DFT results

According to r2SCAN+U, monoclinic Li2CuCoF6 (lithium copper cobalt fluoride) [P21/c, monoclinic] has an average net Bader charge per Li atom of 0.92 e, an average net Bader charge per Cu atom of 1.40 e, an average net Bader charge per Co atom of 1.55 e and an average net Bader charge per F atom of -0.80 e.
According to r2SCAN, tetragonal MgV2Rh9 intermetallic [P4/mmm, tetragonal] has an average net Bader charge per Mg atom of 1.61 e, an average net Bader charge per V atom of 1.31 e and an average net Bader charge per Rh atom of -0.47 e.
According to r2SCAN, trigonal Ni4Cu3Ga2 intermetallic [P-3m1, trigonal] has an average net Bader charge per Ni atom of -0.18 e, an average net Bader charge per Cu atom of 0.00 e and an average net Bader charge per Ga atom of 0.37 e.
At the r2SCAN level, rhombohedral BaPtZn2 intermetallic [R3m, rhombohedral] shows an average net Bader charge per Ba atom of 1.22 e, an average net Bader charge per Pt atom of -1.38 e and an average net Bader charge per Zn atom of 0.08 e.
At the r2SCAN+rVV10 level, β-platinous iodide [P21/c, monoclinic] shows an average net Bader charge per Pt atom of -0.06 e and an average net Bader charge per I atom of 0.03 e.
At the r2SCAN+U level, orthorhombic CuGa2O(SeO3)3 [Pmna, orthorhombic] shows an average net Bader charge per Cu atom of 1.29 e, an average net Bader charge per Ga atom of 2.04 e, an average net Bader charge per Se atom of 2.11 e and an average net Bader charge per O atom of -1.17 e.
According to r2SCAN, tetragonal Cr2CoRh intermetallic [I4/mmm, tetragonal] has an average net Bader charge per Cr atom of 0.62 e, an average net Bader charge per Co atom of -0.21 e and an average net Bader charge per Rh atom of -1.04 e.
According to r2SCAN, tetragonal Cu2FeAl intermetallic [P4/mmm, tetragonal] has an average net Bader charge per Cu atom of -0.62 e, an average net Bader charge per Fe atom of -0.36 e and an average net Bader charge per Al atom of 1.59 e.
At the r2SCAN+rVV10 level, tetragonal Cs3Ca2I2Br5 [I4/mmm, tetragonal] shows an average net Bader charge per Cs atom of 0.85 e, an average net Bader charge per Ca atom of 1.54 e, an average net Bader charge per I atom of -0.80 e and an average net Bader charge per Br atom of -0.81 e.
According to r2SCAN+U, tetragonal Li3UO4 (lithium uranium oxide) [I4/mmm, tetragonal] has an average net Bader charge per Li atom of 0.90 e, an average net Bader charge per U atom of 2.73 e and an average net Bader charge per O atom of -1.36 e.
According to r2SCAN+rVV10, monoclinic VMo2Te6 (vanadium molybdenum telluride) [C2/m, monoclinic] has an average net Bader charge per V atom of 1.11 e, an average net Bader charge per Mo atom of 0.65 e and an average net Bader charge per Te atom of -0.40 e.
According to r2SCAN, orthorhombic Sc5Ga2Sb2 (scandium gallium antimonide) [Cmce, orthorhombic] has an average net Bader charge per Sc atom of 1.49 e, an average net Bader charge per Ga atom of -1.94 e and an average net Bader charge per Sb atom of -1.78 e.
At the r2SCAN+rVV10 level, orthorhombic Ba2CuSb3 (barium copper antimonide) [Fmmm, orthorhombic] shows an average net Bader charge per Ba atom of 1.31 e, an average net Bader charge per Cu atom of -0.27 e and an average net Bader charge per Sb atom of -0.78 e.
According to r2SCAN, orthorhombic Mn3Pt4Zn intermetallic [Pmmm, orthorhombic] has an average net Bader charge per Mn atom of 0.99 e, an average net Bader charge per Pt atom of -0.89 e and an average net Bader charge per Zn atom of 0.58 e.
At the r2SCAN level, tetragonal Y2CoRhB2N2 [P-4m2, tetragonal] shows an average net Bader charge per Y atom of 1.95 e, an average net Bader charge per Co atom of -0.09 e, an average net Bader charge per Rh atom of -0.69 e, an average net Bader charge per B atom of 0.54 e and an average net Bader charge per N atom of -2.10 e.
At the r2SCAN level, tetragonal Nb3Mn4Al intermetallic [P4/mmm, tetragonal] shows an average net Bader charge per Nb atom of 0.62 e, an average net Bader charge per Mn atom of -0.55 e and an average net Bader charge per Al atom of 0.31 e.
According to r2SCAN, monoclinic NiCu5 intermetallic [Cm, monoclinic] has an average net Bader charge per Ni atom of -0.08 e and an average net Bader charge per Cu atom of 0.02 e.
According to r2SCAN+U, Cr2(SO4)3 [P21/c] has an average net Bader charge per Cr atom of 2.04 e, an average net Bader charge per S atom of 4.15 e and an average net Bader charge per O atom of -1.38 e.
At the r2SCAN level, Sr2PdAgAl4 [Amm2] shows an average net Bader charge per Sr atom of 1.34 e, an average net Bader charge per Pd atom of -3.02 e, an average net Bader charge per Ag atom of -2.32 e and an average net Bader charge per Al atom of 0.66 e.
At the r2SCAN+rVV10 level, monoclinic Se2IBr [C2/c, monoclinic] shows an average net Bader charge per Se atom of 0.06 e, an average net Bader charge per I atom of 0.05 e and an average net Bader charge per Br atom of -0.17 e.
According to r2SCAN, monoclinic Na3Sc2SbS6 [C2/m, monoclinic] has an average net Bader charge per Na atom of 0.86 e, an average net Bader charge per Sc atom of 1.88 e, an average net Bader charge per Sb atom of 1.35 e and an average net Bader charge per S atom of -1.28 e.
According to r2SCAN, Sc4PdAgZn2 [R-3m] has an average net Bader charge per Sc atom of 1.52 e, an average net Bader charge per Pd atom of -2.04 e, an average net Bader charge per Ag atom of -1.61 e and an average net Bader charge per Zn atom of -1.22 e.
At the r2SCAN+U level, Bi4CoFe3O12 [P1] shows an average net Bader charge per Bi atom of 1.95 e, an average net Bader charge per Co atom of 1.70 e, an average net Bader charge per Fe atom of 1.90 e and an average net Bader charge per O atom of -1.27 e.
According to r2SCAN+rVV10, FrCe2CuSe4 [Cmcm] has an average net Bader charge per Fr atom of 0.78 e, an average net Bader charge per Ce atom of 1.79 e, an average net Bader charge per Cu atom of 0.36 e and an average net Bader charge per Se atom of -1.18 e.